Lu₂BeO₄ in Pnma, orthorhombic; r2SCAN meta-GGA; calculated energy band gap 4.4 eV